ZnPd₇Ca₂P₃ (#119) | r²SCAN (remark: metallic, and in good metals electrons carry most of the heat) | B/G: 3.01 | longitudinal wave speed c_L: 4.98 km s⁻¹ | transverse speed of sound: 2.39 km s⁻¹ | average sound velocity: 2.69 km s⁻¹ | characteristic Debye temperature Θ: 313 K | minimum phonon thermal conductivity: 0.83 W m-1 K-1
CoCdS₂ (#115) | RPA@PBEsol (remark: not the ground state; doubtful: it includes the strain energy of another functional's geometry) | enthalpy of formation: -0.27 eV per atom
cubic MgAl₂O₄(111) covered by antifluorite Li₂O(111) | r2SCAN+rVV10 with HSE06 band edges | valence band lineup (Li₂O measured from MgAl₂O₄): 0.69 eV | conduction band lineup (Li₂O measured from MgAl₂O₄): 0.09 eV
GdSiI (#164) | r2SCAN+rVV10 | unscreened Drude plasma frequency ħω_p: 3.58 eV | unscreened plasma energy (minimum over polarisation directions): 0.41 eV | first (lowest) plasmon energy: 16.08 eV | solar-weighted absorptance of an optically thick sample: 53 % | spectral width of the hyperbolic regime: 1.15 eV